First-principles data

Q: What does r2SCAN give for BaPdNpS3 [P21/m]?
A: The electronic DOS at the Fermi energy is 0.36 per eV per atom.

Task: estimate the r2SCAN result for monoclinic Y₃Ga₄Al₇ [C2/m].
Answer: electronic DOS at the Fermi energy 0.28 per eV per atom

Task: estimate the r2SCAN result for hexagonal Zr₃Rh₂IrGa₃ [P-62m].
Answer: electronic DOS at the Fermi energy 0.53 per eV per atom

Q: What does r2SCAN give for monoclinic NiRuAs₆ [C2/m]?
A: The electronic DOS at the Fermi energy is 0.031 per eV per atom.

Q: What does r2SCAN give for tetragonal CaSc₂Rh₃ [P4/mmm]?
A: The electronic DOS at the Fermi energy is 0.32 per eV per atom.

Q: What does r2SCAN give for trigonal Ba₃CaTe₂O₉ [P-3m1]?
A: The electronic DOS at the Fermi energy is 0.010 per eV per atom.

Q: What does r2SCAN give for LiBaPu2N4 [Cmcm]?
A: The electronic DOS at the Fermi energy is 0.18 per eV per atom.

Q: What does r2SCAN give for orthorhombic Ag₆InO₈(NO₃) [Fmm2]?
A: The electronic DOS at the Fermi energy is 0.35 per eV per atom.

Q: What does r2SCAN give for MoPt2 [Immm]?
A: The electronic DOS at the Fermi energy is 0.60 per eV per atom.

Task: estimate the r2SCAN result for EuIrGe2 [Cmcm].
Answer: electronic DOS at the Fermi energy 0.73 per eV per atom

Q: What does r2SCAN give for Ta5NbMo4 [P4/mmm]?
A: The electronic DOS at the Fermi energy is 0.85 per eV per atom.

Q: What does r2SCAN give for tetragonal Zr₂TiAuN [P4/mmm]?
A: The electronic DOS at the Fermi energy is 0.44 per eV per atom.

Task: estimate the r2SCAN result for Zn5Ga2Al [Pbam].
Answer: electronic DOS at the Fermi energy 0.28 per eV per atom

Task: estimate the r2SCAN result for monoclinic Sc₄Ti₂Si₃C₃ [C2/c].
Answer: electronic DOS at the Fermi energy 0.52 per eV per atom

Task: estimate the r2SCAN result for monoclinic Ti₄Nb₃ [P2₁/m].
Answer: electronic DOS at the Fermi energy 1.26 per eV per atom

Task: estimate the r²SCAN+rVV10 result for orthorhombic CsNaSb₂ [Pnma].
Answer: electronic DOS at the Fermi energy 0.17 per eV per atom

Task: estimate the r2SCAN result for Ca6AuZn5 [Cmmm].
Answer: electronic DOS at the Fermi energy 0.60 per eV per atom

Task: estimate the r2SCAN result for tetragonal SrMgInGe₂ [I-4m2].
Answer: electronic DOS at the Fermi energy 0.31 per eV per atom

Task: estimate the r2SCAN result for tetragonal La₂MnPd₃Sb₄ [P-4m2].
Answer: electronic DOS at the Fermi energy 0.29 per eV per atom

Q: What does r²SCAN+rVV10 give for orthorhombic Y₄SnSe₂S [Imma]?
A: The electronic DOS at the Fermi energy is 0.31 per eV per atom.

Q: What does r2SCAN give for orthorhombic TiCu₃Zn [Cmcm]?
A: The electronic DOS at the Fermi energy is 0.28 per eV per atom.

Task: estimate the r2SCAN result for Ba2Pt4Zn5 [Fmmm].
Answer: electronic DOS at the Fermi energy 0.26 per eV per atom

Q: What does r2SCAN give for hexagonal Ti₃Rh₂Sn₃ [P-62m]?
A: The electronic DOS at the Fermi energy is 0.67 per eV per atom.

Q: What does r2SCAN give for tetragonal SrPd₉Ge₂ [I4₁/amd]?
A: The electronic DOS at the Fermi energy is 0.38 per eV per atom.

Q: What does r2SCAN give for YIrGa6 [P4/mmm]?
A: The electronic DOS at the Fermi energy is 0.30 per eV per atom.

Task: estimate the r2SCAN result for orthorhombic CaRhGe₂ [Cmcm].
Answer: electronic DOS at the Fermi energy 0.42 per eV per atom

Q: What does r2SCAN give for tetragonal Hf₄CoGa [P4/mcc]?
A: The electronic DOS at the Fermi energy is 1.17 per eV per atom.

Task: estimate the r²SCAN+rVV10 result for tetragonal Sr₂PtBiN [P4/mmm].
Answer: electronic DOS at the Fermi energy 0.26 per eV per atom

Q: What does r2SCAN give for hexagonal Sr₃MnN₃ [P6₃/m]?
A: The electronic DOS at the Fermi energy is 0.45 per eV per atom.

Task: estimate the r2SCAN result for tetragonal Y₃RuAu₂ [P4/mmm].
Answer: electronic DOS at the Fermi energy 0.56 per eV per atom

Task: estimate the r2SCAN result for tetragonal AgAu₄Zn₅ [P4/mmm].
Answer: electronic DOS at the Fermi energy 0.23 per eV per atom

Task: estimate the r2SCAN result for ZrBi [Cmcm].
Answer: electronic DOS at the Fermi energy 0.62 per eV per atom